BaPb2V6O18 (C2); HSE; calculated density: 4.576 g cm⁻³; mean nearest-neighbour (NN) spacing: 1.768 Å; a-axis length: 8.332 Å; b-axis lattice constant: 12.71 Å; cell parameter along the c axis: 7.851 Å; lattice angle β of the conventional cell: 90.44 degrees
NiW2S6 (P-3m1); r2SCAN+rVV10; calculated density: 6.41 g cm⁻³; signed distance to the hull of all other phases (positive above): 53 meV atom⁻¹; E_coh: 5.17 eV/atom